Calculated properties

At the r2SCAN, harmonic level, GaAl3(AsO4)4 in #82 shows a ratio of the lowest phonon gap's upper edge to its lower (1 if there is no gap) by r2SCAN of 1.06, a zero-point energy by r2SCAN of 84.6 meV per atom and a vibrational entropy at 298 K by r2SCAN of 437 J/(mol K). At the self-consistent phonons (a learned potential corrected by PBEsol, on DFT's structure as the potential relaxed it when warm) level, beta-Mg2P2O7 in C2/m (temperature: 300) shows a vibrational free energy at 300 K by SCPH in a potential corrected to PBEsol of 71.9 meV per atom, a vibrational entropy at 300 K by SCPH in a potential corrected to PBEsol of 164 J/(mol K) and a temperature from which it is stable by SCPH in a potential corrected to PBEsol of 170 K. As measured, Mg2P2O7 (P21/c) has a standard entropy of 37.02 cal/(mol K) (298 K). At the PET-OMAD-S (machine-learned potential) level, Nb2MoB6 in #166 shows a mean linear thermal expansion coefficient at 300 K of 9.203 10⁻⁶/K, a mean Grüneisen parameter at 300 K of 2.240, a heat capacity at constant pressure at 300 K of 154.62 J/(mol K) and an entropy at 298.15 K of 136.17 J/(mol K). At the r2SCAN, harmonic level, CsAgO in #63 (element: Cs) shows a ratio of the lowest phonon gap's upper edge to its lower (1 if there is no gap) by r2SCAN of 1.4, a zero-point energy by r2SCAN of 31.7 meV per atom, a vibrational entropy at 298 K by r2SCAN of 129.6 J/(mol K), a harmonic heat capacity at 298 K by r2SCAN of 68.1 J/(mol K) and a mean frequency of Cs's vibrations by r2SCAN of 53 cm⁻¹. According to GGA-PBEsol, NbNi2Al in #225 has a lowest optical phonon at the zone centre (negative if imaginary) of 116.0 cm⁻¹, a mean linear thermal expansion coefficient at 300 K of 11.30 10⁻⁶/K, a mean Grüneisen parameter at 300 K of 2.237, a heat capacity at constant pressure at 300 K of 96.64 J/(mol K) and an entropy at 298.15 K of 136.32 J/(mol K). At the DFT-LDA level, MgO in #225 shows a mean electronic relative permittivity of 3.189, a mean linear thermal expansion coefficient at 300 K of 9.990 10⁻⁶/K, a mean Grüneisen parameter at 300 K of 1.538, a heat capacity at constant pressure at 300 K of 37.06 J/(mol K), an entropy at 298.15 K of 26.42 J/(mol K) and a long-wavelength refractive index (mean over directions) of 1.786. As measured, MgO (Fm-3m) has an electronic permittivity of 2.964 (cubic), a linear thermal expansion coefficient of 13 10⁻⁶/K (ceramic, 298 to 973 K), a Grüneisen parameter of 1.6, a heat capacity of 37.15 J/(mol K) (periclase, 298 K), a standard entropy of 6.4 cal/(mol K) (298 K, low-temperature heat capacity) and a refractive index of 1.735 (periclase, at 589 nm). At the r2SCAN, harmonic, at constant volume level, ThAu2Al2 in #139 (element: Au) shows a harmonic heat capacity at 298 K by r2SCAN of 117.0 J/(mol K). At the GGA-PBEsol level, nickeline (NiAs) (4 GPa) shows a lowest optical phonon at the zone centre (negative if imaginary) of 124.3 cm⁻¹, a mean linear thermal expansion coefficient at 300 K of 10.59 10⁻⁶/K, a mean Grüneisen parameter at 300 K of 1.896, a heat capacity at constant pressure at 300 K of 48.22 J/(mol K) and an entropy at 298.15 K of 64.38 J/(mol K). In the lab, NiAs (P63/mmc) at ambient pressure shows a standard entropy of 45.4 J/(mol K) (298.15 K).